Crystal, Space group, Theory, Width of the photon-energy range with hyperbolic dispersion [eV], Mean imaginary part of the interband dielectric function from 800 to 2500 nm
intermetallic Ti2Co2PdAl5, "P4/mbm, tetragonal", r2SCAN meta-GGA, 0.00, 42